We ran HISS+SOC on IrTiGe [F-43m] and found that its cell volume (Z = 4) is 203.6 Å³.
When In2Au3Pd2Sb3 [P2/m] is calculated with GGA-PBEsol, the unit cell volume is 210.2 Å³ and the number of formula units Z is 1.
We ran PBE+D3(BJ) on LiSbO2 [P3m1] and found that its volume of the conventional unit cell (Z = 1) is 59.21 Å³.
When AgW2 [Fmmm] is calculated with GGA-PBEsol, the unit cell volume is 191.6 Å³ and the number of atoms in the cell is 12.
We ran GGA-PBEsol on ordered Al0.625Ga0.375Sb0.5As0.5 [Cm] and found that its unit cell volume is 842.2 Å³, its number of atoms in the cell is 32 and its volume per atom is 26.32 Å³.
We ran GGA-PBEsol on PbSc2MgO6 [Imm2] and found that its cell volume is 242.6 Å³ and its number of atoms in the cell is 20.
We ran PET-OMat-S (machine-learned potential) on Mn2C [I4/mcm] and found that its cell volume is 102.8 Å³ and its number of atoms in the cell is 12.
When α-strontium metatantalate is calculated with GGA-PBE, the volume of the conventional unit cell is 486.7 Å³ and the number of atoms in the cell is 36.
We ran GGA-PBEsol on Sc3Ga [Pm-3m] and found that its unit-cell volume (Z = 1) is 80.67 Å³.
When Ba4SbTe2F7 [R3m] is calculated with HSE06+D3, the unit cell volume (hexagonal axes) is 963.1 Å³ and the number of atoms in the cell is 42.
When In6PAs5 [Cm] is calculated with GFN1-xTB (tight binding), the conventional cell volume is 667.8 Å³ and the number of atoms in the cell is 24.
When Pt2Te3 [P6_3/mmc] is calculated with r2SCAN+D4, the unit cell volume (Z = 2) is 234.8 Å³ and the volume per atom is 23.48 Å³.